Task: estimate the PBEsol result for TiNbCo6 (P4/mmm).
Answer: volume of the unit cell 89.70 Å³ and number of atoms in the cell 8

Task: estimate the r²SCAN result for Sc6SnAs2S3 (C2/m).
Answer: volume of the unit cell 478.3 Å³ and number of formula units Z 2

Task: estimate the AM05 result for HfSn3O8 (P-4m2).
Answer: volume of the unit cell 135.9 Å³ and number of atoms in the cell 12

Task: estimate the r²SCAN result for VCrB2 (P-1).
Answer: volume of the unit cell (Z = 4) 137.4 Å³ and volume per atom 8.591 Å³

Task: estimate the PBEsol result for CdZn6O7 (Imm2).
Answer: volume of the unit cell 346.6 Å³ and number of formula units Z 2

Q: What does PBEsol give for PtIn5 (I4/mcm)?
A: The volume of the unit cell is 542.9 Å³ and the number of atoms in the cell is 24.

Q: What does LDA give for SrCaTa2O6 (Imm2)?
A: The volume of the unit cell is 246.4 Å³ and the number of formula units Z is 2.

Task: estimate the r²SCAN result for Mg2LiNi (P4/mmm).
Answer: volume of the unit cell (4 atoms) 62.98 Å³ and volume per atom 15.74 Å³

Task: estimate the PET-OMat-S (machine-learned potential) result for Cu2CdZnO4 (I-42m).
Answer: volume of the unit cell 184.4 Å³ and number of atoms in the cell 16

Task: estimate the r²SCAN result for LaY2AlN (P4/mmm).
Answer: volume of the unit cell 116.9 Å³, number of atoms in the cell 5 and volume per atom 23.38 Å³

Q: What does r²SCAN give for MnAl2 (Fd-3m)?
A: The volume of the unit cell is 1416 Å³ and the number of atoms in the cell is 96.

Task: estimate the r²SCAN result for Ga6ON5 (R3m).
Answer: volume of the unit cell (hexagonal axes) 830.2 Å³, number of atoms in the cell 72 and volume per atom 11.53 Å³

Task: estimate the optB88-vdW result for Mn5Au (P-62m) (remark: doubtful).
Answer: volume of the unit cell 87.09 Å³ and number of formula units Z 1

Task: estimate the r2SCAN+rVV10 result for RaBaSiS4 (Pnma).
Answer: volume of the unit cell (Z = 4) 740.3 Å³

Q: What does r²SCAN give for NiPd4InAs (P4/mmm)?
A: The volume of the unit cell (7 atoms) is 109.2 Å³.

Task: estimate the LDA result for ZnHg2S3 (P1).
Answer: volume of the unit cell (12 atoms) 238.2 Å³

Q: What does PBEsol give for ScBiO3 (Cc)?
A: The volume of the unit cell (Z = 8) is 540.4 Å³ and the volume per atom is 13.51 Å³.

Q: What does WC give for PbTe (Cmcm)?
A: The volume of the unit cell is 270.1 Å³ and the number of formula units Z is 4.

Task: estimate the PBEsol result for ZnSnCl6 (R-3).
Answer: volume of the unit cell (hexagonal axes) 545.5 Å³, number of atoms in the cell 24 and volume per atom 22.73 Å³

Q: What does r²SCAN give for CrRh (P63/mmc)?
A: The volume of the unit cell (Z = 2) is 54.88 Å³.

Q: What does r2SCAN+rVV10 give for Ba5SiAt4 (I4/m)?
A: The volume of the unit cell (Z = 2) is 890.2 Å³.

Q: What does rev-vdW-DF2 give for TaGeSi (Cmmm)?
A: The volume of the unit cell (Z = 4) is 188.2 Å³ and the volume per atom is 15.68 Å³.

Task: estimate the rev-vdW-DF2 result for tetragonal YSi2.
Answer: volume of the unit cell (12 atoms) 229.1 Å³

Task: estimate the r²SCAN result for ZnInAsTe (Pca21).
Answer: volume of the unit cell 456.6 Å³, number of atoms in the cell 16 and volume per atom 28.54 Å³

Task: estimate the rev-vdW-DF2 result for TaPdTe5 (Cmcm).
Answer: volume of the unit cell 779.6 Å³, number of formula units Z 4 and volume per atom 27.84 Å³

Task: estimate the r²SCAN result for LiTaCoIn (F-43m).
Answer: volume of the unit cell 227.8 Å³, number of atoms in the cell 16 and volume per atom 14.24 Å³

Task: estimate the r²SCAN result for SrSnS2 (R-3m).
Answer: volume of the unit cell (hexagonal axes) 318.2 Å³ and number of atoms in the cell 12

Task: estimate the r2SCAN+U result for Sr2CrNpO6 (I4/m).
Answer: volume of the unit cell (Z = 2) 268.0 Å³

Task: estimate the r2SCAN+U result for Li2V(PO4)F2 (P-1).
Answer: volume of the unit cell (Z = 2) 194.2 Å³

Task: estimate the r2SCAN+U result for Mn2O3 (R-3).
Answer: volume of the unit cell (hexagonal axes, Z = 6) 308.1 Å³

Task: estimate the r²SCAN result for BaSrCu10 (Pmmm).
Answer: volume of the unit cell (12 atoms) 193.7 Å³ and volume per atom 16.14 Å³

Q: What does r²SCAN give for BaInSbO (Pmn21)?
A: The volume of the unit cell is 228.8 Å³, the number of atoms in the cell is 8 and the volume per atom is 28.60 Å³.